Calculations on Si substituting for Al in CaAl2Te4 (Cccm) (1 in 12) with r2SCAN+SOC (remark: doubtful: it includes the strain energy of another functional's geometry) yield a ΔE_sub of 2.18 eV.
With r2SCAN meta-GGA, we obtain for Ta2V4Zn3N3 (#15) a number of 2p electrons per nitrogen atom in filled states of 4.1 and an occupied N 2p band center relative to the Fermi level of -6.57 eV.
Calculations on PtCrSbO6 (P42nm) with r2SCAN+U yield a number of 5d electrons per platinum atom in filled states of 7.6, a VBM-referenced center of mass of the occupied Pt 5d partial DOS of -4.04 eV, a number of 3d electrons per chromium atom in filled states of 4.0, a VBM-referenced center of mass of the occupied Cr 3d partial DOS of -2.54 eV, a number of 5s electrons per antimony atom in filled states of 0.7 and a VBM-referenced center of mass of the occupied Sb 5s partial DOS of -9.19 eV.
With r2SCAN+U and HSE06, we obtain for CaCr2(PO4)2 (#2) a highest polar LO phonon frequency of 1199 1/cm.